DFT results

HSE06 with spin–orbit coupling predicts that holes in LaRhTeO6 in P-31c (remark: The holes are so heavy that they may hop rather than move in bands, which the calculation assumes) has a Seebeck coefficient at 600 K (doping 1e+18 per cm³) of 863 μV/K, a Seebeck coefficient at 600 K (doping 1e+19 per cm³) of 664 μV/K, a Seebeck coefficient at 600 K (doping 1e+20 per cm³) of 466 μV/K and a Seebeck coefficient at 600 K (doping 1e+21 per cm³) of 266 μV/K.
r2SCAN with HSE06 band edges predicts that a La-on-In antisite (La_In) in orthorhombic lanthanum indate in Pnma (under the most favorable growth conditions for the defect) has a formation energy with Fermi level in mid gap of 1.17 eV.
r2SCAN+rVV10 gives CsNaIn2I4 in P2/m a nearest neighbours (Na–I) of 3.37 Å, a nearest neighbours (In–I) of 3.39 Å and a nearest neighbours (Cs–I) of 3.65 Å.
DFT (r2SCAN) gives GaInO5Zn2 in P63/mmc a net moment of 0.0 μB per atom.
r2SCAN+rVV10 gives InSb2Se in P21/m a permittivity at 633 nm (ε1) of 7.1 and a permittivity at 633 nm (ε2) of 24.
OFR2 predicts that YNi2Si2 in I4/mmm (+2% biaxial strain in the (110) plane, other dimensions held) has a density of states within about 0.2 eV of the Fermi level of 0.642 states/eV per atom, an energy relative to the unstrained cell of 11.13 meV/atom and a mean in-plane stress, positive in tension of 6.030 GPa.
DFT (PBEsol) predicts that C4VWZr2 in R-3m has an energy of formation of -0.6 eV per atom.
r2SCAN+rVV10 gives a hexagonal Re(0001)/cubic SrZrO3(110) stack (remark: this method failed a lab check: work of separation) a work of separation of 1.77 J/m².
r2SCAN+rVV10 predicts that AsCs2NaS4 in C2/m has an energy above hull of 10 meV/atom, a cohesive energy of 3.30 eV/atom and a density of 3.30 g/cm³.
r2SCAN+rVV10 gives BaMn2Sb2 in I4/mmm a nearest neighbours (Mn–Sb) of 2.74 Å and a nearest neighbours (Ba–Sb) of 3.66 Å.
DFT (r2SCAN) predicts that yttrium oxide sulfide in P63/mmc has a lowest optical phonon at the zone centre (negative if imaginary) of 73.36 cm⁻¹, a mean lattice thermal conductivity at 300 K of 14.98 W/(m K), a lattice thermal conductivity across the c axis at 300 K of 16.82 W/(m K), a lattice thermal conductivity along the c axis at 300 K of 11.29 W/(m K) and a mean lattice thermal conductivity at 300 K with a single isotope of each element of 15.05 W/(m K).
DFT (r2SCAN) gives AcLi2OP in Cmcm a computed band gap of 0.6 eV.
DFT (PBEsol) gives Cu12In3Sn in P4/mmm a lowest optical phonon at the zone centre (negative if imaginary) of 56.09 cm⁻¹.
DFT (r2SCAN) predicts that GaO6ScZn3 in R3m has a largest shear thickness coupling k2 of 0.7 %, a largest clamped film e31f of 0.27 C/m² and a largest harvesting figure of 0.68 GPa.
r2SCAN+rVV10 gives I4Rb3Tl in I4/mmm a computed least direct gap of 3.45 eV and a computed band gap with spin-orbit coupling of 2.83 eV.
r2SCAN+rVV10 with HSE06 band edges predicts that a film of hexagonal BN(0001) on t-HfO2(001) has a valence offset (film less substrate) of 2.50 eV and a conduction offset (film less substrate) of 1.71 eV.